Computed values

DFT (r2SCAN) gives hexagonal FeIrGa in P-62m a states at Fermi level with spin-orbit coupling of 0.37 per eV per atom.

r2SCAN+rVV10 shifted to the HSE06 gap predicts that trigonal K3At2Cl in P-3m1 has an onset of direct absorption at 1 per μm of 4.02 eV, a computed onset above band gap of 0.04 eV, an onset of direct absorption at 10 per μm of 5.24 eV, a direct absorption at 589 nm of 0.00 per μm and an efficiency of an ideal solar cell 0.5 μm thick by direct absorption of 0.0 %.

hybrid DFT (HSE06) predicts that a Ti antisite on the In site in monoclinic In2Ti2O7 in C2/m (remark: further charges may be stable) has a transition level above valence band (+1/0) of 3.60 eV and a transition level below conduction band (+1/0) of 1.27 eV.

DFT (r2SCAN) gives tetragonal LiNiAu6 in P4/mmm a net magnetic moment of 0.00 μB per atom.

DFT (r2SCAN) gives tetragonal ScPd6Tl in P4/mmm a permittivity at 633 nm (ε1) of -1.0 and a permittivity at 633 nm (ε2) of 25.

DFT (r2SCAN) gives orthorhombic Sn7GeO16 in Immm an electron Frohlich coupling of 1.04, an electron polaron binding of 76 meV, an electron polaron mass of 0.27 m_e, a hole Frohlich coupling of 2.73, a hole polaron binding of 205 meV and a hole polaron mass of 2.7 m_e.

Boltzmann equation in r2SCAN+rVV10 predicts that trigonal In7As5S3 in P3m1 has a share of the lattice thermal conductivity that is tunnelling between modes at 300 K by the Boltzmann equation in r2SCAN of 6.54 % and a mean width of the phonons, as a share of their frequency, at 300 K by the Boltzmann equation in r2SCAN of 3.93 %.

DFT (r2SCAN) predicts that trigonal SrMgCu2Si2 in P-3m1 has a permittivity at 633 nm (ε1) of 3.7 and a permittivity at 633 nm (ε2) of 8.0.

r2SCAN+rVV10 gives orthorhombic molybdenum ditelluride an interband ε2 (3 eV) of 18 and an interband ε2 (5 eV) of 11.

DFT (r2SCAN) gives rhombohedral Li3SrTcN3 in R-3 a hole mass (in the ab plane) of 1.7 m_e and a hole mass (along c) of 3.0 m_e.

DFT (r2SCAN) gives orthorhombic Ta3V2B6 in Cmmm a unscreened plasma energy of free electrons of 4.58 eV, a least unscreened plasma energy over polarisations of 4.37 eV, a sunlight absorbed by an opaque piece of 42 %, a daylight through a 10 nm film of 25 % and a mean interband ε2 from 800 to 2500 nm of 37.

r2SCAN with spin–orbit coupling gives holes in Ho2O2Se in P-3m1 a Seebeck coefficient at 300 K (doping 1e+18 per cm³) of 484 μV/K, a Seebeck coefficient at 300 K (doping 1e+19 per cm³) of 290 μV/K, a Seebeck coefficient at 300 K (doping 1e+20 per cm³) of 124 μV/K and a Seebeck coefficient at 300 K (doping 1e+21 per cm³) of 36 μV/K.

DFT (r2SCAN) predicts that trigonal TiFe3Ga2 in P-3m1 has a computed band gap of 0.00 eV.

r2SCAN with spin–orbit coupling predicts that p-type carriers in hexagonal SrGaAsO in P6_3mc has a Seebeck coefficient at 600 K (doping 1e+18 per cm³) of 531 μV/K, a Seebeck coefficient at 600 K (doping 1e+19 per cm³) of 338 μV/K, a Seebeck coefficient at 600 K (doping 1e+20 per cm³) of 181 μV/K and a Seebeck coefficient at 600 K (doping 1e+21 per cm³) of 75 μV/K.

DFT (r2SCAN) gives monoclinic CsSc(CO3)2 in C2/c an energy above hull of 20 meV/atom, a cohesive energy of 5.94 eV/atom and a density of 3.44 g/cm³.

r2SCAN+rVV10 gives orthorhombic NpI2Cl3 in Imm2 a band centre from the valence band top (filled shells, Cl 3p) of -2.79 eV.